Simulation summary

Q: What does r2SCAN meta-GGA give for ZrW4Se10 (P-3m1)?
A: The theoretical energy band gap is 0.00 eV.

Q: What does r2SCAN meta-GGA give for the (1 1 0) tetragonal Fe4Ga surface (I4/m) (outermost layer Fe, subsurface Fe, Fe and Fe)?
A: The work function Φ is 3.92 eV.

Q: What does r²SCAN+D4 give for Rh2O3(II)-type In2O3 (ε_[010] = -0.75%, uniaxial)?
A: The εs is 13.4.

Q: What does r2SCAN meta-GGA give for a nearest-neighbor Mg_C–Sn_C pair in diamond (C)?
A: The lowest energy found relative to the nearest-neighbour configuration for defects 2.52 Å apart in charge state -2 is 0.15 eV, the lowest energy found relative to the nearest-neighbour configuration for defects 2.95 Å apart in charge state -2 is 0.02 eV and the lowest energy found relative to the nearest-neighbour configuration for defects 3.56 Å apart in charge state -2 is 0.65 eV.

Task: estimate the r²SCAN with HSE06 band edges result for H_i in monoclinic Sr3P14 (P2_1/c).
Answer: transition level ε(-1/+1) measured from the VBM 1.70 eV and transition level ε(-1/+1) measured down from the CBM 0.85 eV

Q: What does r2SCAN meta-GGA give for orthorhombic CaLa2N2 (Immm)?
A: The worst-axis resistivity scaling figure of merit ρ0 × λ is 122 ×10⁻¹⁶ Ω m² and the charge-current spin polarization Pj is -10 %.

Task: estimate the r²SCAN+rVV10 result for Cs2Sn2Sb2Te (C2/m).
Answer: volume-normalised absorption cross-section of a small spherical particle in water over 400–700 nm 13 μm²/μm³ and volume-normalised absorption cross-section of a small spherical particle in water over 700–1350 nm 6.0 μm²/μm³

Q: What does r2SCAN meta-GGA give for tetragonal BaCo6As4 (I4/mmm)?
A: The unscreened free-carrier plasma energy ħω_p is 3.27 eV, the smallest principal Drude plasma energy ħω_p is 2.24 eV, the lowest-energy plasmon is 14.08 eV, the plasmonic FOM (−Re ε/Im ε) at 633 nm is 0.16, the total solar absorptance of an opaque surface is 45 % and the visible light transmittance of a 10 nm film is 35 %.

Task: estimate the r²SCAN+U result for monoclinic Be2CoF6 (C2/c).
Answer: formation energy -3.11 eV per atom

Task: estimate the r²SCAN+rVV10 result for Ba2ZnSb2(010) with a SiO2(100) (P4_12_12) overlayer, lattice match 2.
Answer: shortest interfacial contact distance 2.42 Å

Q: What does r²SCAN+rVV10 give for monoclinic Rb2Ac2HfS6 (C2/m)?
A: The theoretical energy band gap is 2.79 eV.

Task: estimate the r2SCAN meta-GGA result for SrMg8Al4 (I4/mmm).
Answer: real part of the dielectric function at 633 nm -25 and imaginary dielectric function ε2(633 nm) 22

Q: What does r2SCAN meta-GGA give for monoclinic BaV2O6 (C2/m) (remark: without LO-TO splitting)?
A: The maximum zone-center phonon frequency (no LO-TO splitting) is 998 cm⁻¹.

Task: estimate the r²SCAN+rVV10 result for monoclinic CsTcBr6 (C2/m).
Answer: worst-axis resistivity scaling figure of merit ρ0 × λ 307 ×10⁻¹⁶ Ω m² and charge-current spin polarization Pj 6 %

Task: estimate the r2SCAN meta-GGA result for hexagonal Zr2AlN (P6_3/mmc).
Answer: worst-axis resistivity scaling figure of merit ρ0 × λ 16.6 ×10⁻¹⁶ Ω m²

Q: What does r2SCAN meta-GGA give for Ni2Rh (Immm)?
A: The lightness (L*) is 87, the redness (a*) is 1, the CIELAB b* is 0.00 and the C* is 1.

Q: What does r²SCAN with HSE06's shift give for Ge-S-Se glass (37 at.% S and 15 at.% Se, balance Ge) (remark: a learned potential made the glass)?
A: The RI at 1550 nm is 3.103.

Q: What does HSE06+D3(BJ) give for ScAs3Se4Te2 (Cm)?
A: The theoretical energy band gap is 0.93 eV.

Task: estimate the r²SCAN+rVV10 result for the (1 1 0) orthorhombic SeO2 surface (P2_12_12_1).
Answer: E_surf 0.27 J/m^2

Task: estimate the r²SCAN+U result for tetragonal CaMnMo2O8 (I-4m2) (remark: has imaginary modes; without LO-TO splitting).
Answer: maximum zone-center phonon frequency (no LO-TO splitting) 974 cm⁻¹

Task: estimate the Boltzmann equation in r²SCAN result for monoclinic Ca2Zr3O8 (C2/m).
Answer: relative coherence contribution to the lattice thermal conductivity at 600 K (BTE, r2SCAN) 17.43 %, max-to-min anisotropy ratio of the phonon thermal conductivity at 600 K from r²SCAN BTE calculations 1.59, lattice thermal conductivity along the least conductive direction at 600 K (BTE, r2SCAN) 2.38 W/(m·K), average phonon linewidth-to-frequency ratio at 600 K from the Boltzmann transport equation with r2SCAN 4.62 % and avg. lattice thermal conductivity (LTC) at 600 K with the r2SCAN meta-GGA 3.24 W/(m·K)

Task: estimate the GGA-PBEsol result for LaAgCdSb2 (P3m1) (+1.5% shear strain between [11-20] and [1-100]).
Answer: lowest q = 0 optical phonon frequency ν_opt (minus sign if imaginary) 42.05 cm⁻¹

Task: estimate the r²SCAN+rVV10 with HSE06 band edges result for the hexagonal Si3N4(0001)/K2O(111) interface.
Answer: valence band lineup (Si3N4 measured from K2O) 3.15 eV and conduction band lineup (Si3N4 measured from K2O) 5.73 eV

Q: What does r²SCAN+rVV10 with HSE06 band edges give for V_Te in trigonal ordered Hg0.5Cd0.5Te (P3m1) (1b site at fractional coordinates 1/3, 2/3, 0.87, optimal growth conditions for forming this defect) (remark: further charges may be stable)?
A: The ΔHf (EF = E_VBM + Eg/2) is 1.27 eV.